{"formula": "La₆Al₂Sn intermetallic", "sg": "#71", "xc": "DFT (r2SCAN)", "total spin magnetic moment with spin-orbit coupling [μB per formula unit]": 0.72}
{"formula": "Sc₁₀Sb₃As₃", "sg": "#189", "xc": "DFT (r2SCAN)", "total spin magnetic moment with spin-orbit coupling [μB per formula unit]": 2.52}